DFT results

* Pt3AuAs8 in R-3: DFT (r2SCAN) interband ε2 (3 eV) 25, interband ε2 (5 eV) 11